Simulation summary

Compound; Symmetry; Case; Method; Result
Cu₃S₂; R32; on the lattice of Pd3S2; MACE-MPA-0 (machine-learned potential); lowest zone-centre optic mode frequency (negative when imaginary) 77.94 cm-1
Ba2NdNbO6; C2/m; -; r2SCAN meta-GGA; "number of electrons in occupied 2p states per O atom 5.0; occupied O 2p band centre relative to the VBM -1.47 eV"
AlPSe3S; P1; -; r2SCAN+rVV10 and r2SCAN; "α_e 0.785; conduction-band polaron binding energy 29 meV; m*_pol (electron) 0.74 m_e; Fröhlich electron-phonon coupling parameter for holes 0.891; hole-polaron binding energy E_b 33 meV; polaron-renormalized hole effective mass 0.94 m_e"
Sn₂InSb; I-42d; -; r2SCAN+rVV10; enthalpy of formation 0.01 eV atom⁻¹
Pd2AuZn3; P4/mmm; -; LDA (VWN); calculated energy band gap 0.00 eV
RhK₅O₄F₂; Amm2; -; r2SCAN shifted to the HSE06 gap; "calculated offset of the absorption onset above the band gap 0.05 eV; threshold energy for direct absorption of 10 per micrometer 2.66 eV; direct absorption coefficient at 589 nm 0.00 per μm; ideal solar cell efficiency for a 0.5 μm thick absorber with direct absorption only 8.9 %"
barium hexafluoropalladate; R-3; -; r2SCAN meta-GGA; "strongest IR peak position 582 cm-1; integrated intensity of the strongest infrared absorption band 729 km/mol; sum of IR intensities 1525 km/mol; highest polar LO phonon frequency 652 cm-1"
ScGeSi; Cmcm; -; r2SCAN meta-GGA; "first-neighbor distance r(Si–Si) 2.38 Å; first-neighbor distance r(Ge–Ge) 2.67 Å; distance between the nearest scandium and silicon atoms 2.78 Å"
NpHo₃Cs₃S₈; R-3m; -; r2SCAN+rVV10; "electron effective mass m_n* (density of states) 5.4 m_e; effective density of states at the conduction band edge at 300 K 3.2e+20 per cm³; gap to the next-higher conduction band in the same spin channel 0.01 eV; energy separation to the opposite-spin conduction band minimum 0.73 eV; hole effective mass m_p* 2.3 m_e; density-of-states mass m_d* for holes 1.5 m_e"
ZnPt₆Co; P4/mmm; -; r2SCAN meta-GGA; "saturation magnetic polarisation J_s 0.30 T; spin polarisation P(E_F) 11 %"
SNAS (NbAl₃Sr₃Si₂O₁₄); -; at 300 K; r2SCAN meta-GGA; "phonon frequency at 50% of cumulative κ_lat (grain size 100 nm) 72 cm-1; phonon frequency at 90% of cumulative κ_lat (grain size 100 nm) 350 cm-1"
MnSr₂TeO₆; I4/m; -; r2SCAN meta-GGA; "Néel transition temperature 53 K; mean-field ordering temperature 103 K; Curie-Weiss temperature θ_CW -241 K; energy span of the magnon dispersion 19 meV; spin-wave velocity v_sw (maximum) 12 km s⁻¹; min. magnon speed 3.3 km s⁻¹"
monoclinic zirconium oxide; P2₁/c; complex formed by an Y dopant on a Zr site and a Nb dopant on a Zr site; HSE06 hybrid DFT; "(+/0) donor level above the valence band 0.33 eV; (+/0) donor level below the conduction band 4.88 eV; (0/-) acceptor level above the valence band 4.02 eV; (0/-) acceptor level below the conduction band 1.19 eV; (-/2-) double acceptor level above the valence band 4.62 eV; (-/2-) double acceptor level below the conduction band 0.58 eV"
Ga₄Cr₃; C2/m; -; r2SCAN meta-GGA; bulk modulus 75 GPa
PtPd₉Ti₂; P4/mmm; -; r2SCAN meta-GGA; "number of electrons in occupied 3d states per Ti atom 2.6; barycentre of the filled part of the Ti 3d band referenced to the Fermi energy -2.58 eV; number of electrons in occupied 4d states per Pd atom 9.3; barycentre of the filled part of the Pd 4d band referenced to the Fermi energy -2.98 eV; number of electrons in occupied 5d states per Pt atom 9.0; barycentre of the filled part of the Pt 5d band referenced to the Fermi energy -2.51 eV"
Ga₈Pd₂Rh; C2/m; -; r2SCAN meta-GGA; bulk modulus 101 GPa